First-principles data

Task: estimate the r²SCAN result for Sn2TaZr3 in P-3m1.
Answer: cell volume (6 atoms) 127.6 Å³

Q: What does SevenNet-0 (machine-learned potential) give for HfPtS8V2 in C2/m?
A: The cell volume (Z = 2) is 467.9 Å³.

Task: estimate the EAM (force field) result for AlCu2 in P-3m1.
Answer: cell volume 68.74 Å³ and number of atoms in the cell 6

Q: What does r²SCAN give for Mg2Nb3N5 in C2/m?
A: The cell volume (Z = 2) is 206.4 Å³ and the volume per atom is 10.32 Å³.

Task: estimate the r2SCAN+D3(BJ) result for HfSnS4 in C2/m.
Answer: cell volume 277.2 Å³, number of formula units Z 2 and volume per atom 23.10 Å³

Task: estimate the r²SCAN result for HfRh3Ta2Zn6 in Cmm2.
Answer: cell volume (24 atoms) 361.4 Å³

Task: estimate the PET-OMat-S+D3(BJ) (machine-learned potential) result for CdMg2Te4Zn in P-4m2.
Answer: cell volume 257.7 Å³ and number of formula units Z 1

Q: What does vdW-DF-C09 give for SrCa3Pt2Pd in R3m?
A: The cell volume (hexagonal axes) is 499.7 Å³ and the number of formula units Z is 3.